Compound, Symmetry, System, Functional, Result
monoclinic Zn4Pb2Se4TeS, "Cm, No. 8", on the lattice of Zn4Hg2Se4TeS, DFT-PBEsol, lowest ω_opt(Γ) (< 0 if imaginary) 24.86 1/cm
hexagonal Nb4GaC3, "P63/mmc, No. 194", -, DFT-r2SCAN, Ga-site Vzz -14.3 ×10²¹ V/m²; electric field gradient asymmetry η at the gallium nucleus 0.00; absolute value of the nuclear quadrupole coupling constant of gallium 59.1 MHz; highest Ga NQR frequency 29.6 MHz